First-principles data

## Hf6Zr3O (Cmc21)
r2SCAN results
DOS at E_F: 0.51 per eV per atom

## Ni5Pt6 (P2/m)
r2SCAN results
cell volume per atom: 14.0 Å³/atom

## titanium disilicide (021) [Cmcm] on top of calcium fluoride (111) [Fm-3m]
r2SCAN+rVV10 results
remark: this method failed a lab check: work of separation
work per unit area to separate the interface into two free surfaces: 0.36 J m-2

## LaTi15O24 (R-3)
r2SCAN+U results
elastic shear modulus: 68 GPa
Young's modulus of elasticity: 183 GPa

## TaAuZn4 (P6/mmm)
r2SCAN results
DOS within ~0.2 eV of E_F: 0.337 states/eV per atom
polarization-averaged intraband plasma energy: 5.060 eV
unscreened plasma frequency along c: 6.070 eV
(ρλ)_avg over directions: 13.31 10⁻¹⁶ Ω m²
basal-plane ρλ: 16.97 10⁻¹⁶ Ω m²
(ρλ)_c: 9.296 10⁻¹⁶ Ω m²

## RhPdCuSn (F-43m)
r2SCAN results
PDOS(E_F) of rhodium 4d orbitals per eV per atom of Rh: 0.97
PDOS(E_F) of palladium 4d orbitals per eV per atom of Pd: 0.38
PDOS(E_F) of copper 3d orbitals per eV per atom of Cu: 0.11
PDOS(E_F) of tin 5s orbitals per eV per atom of Sn: 0.044
PDOS(E_F) of tin 5p orbitals per eV per atom of Sn: 0.51

## SrNiIrAs2 (I-4m2)
r2SCAN results
calculated band gap with SOC: 0.00 eV

## CaGeO3 (I41/a), hydrogen interstitial
DD-RSH-CAM results
transition level (+/−) above E_v: 5.70 eV
transition level (+/−) below E_c: 0.70 eV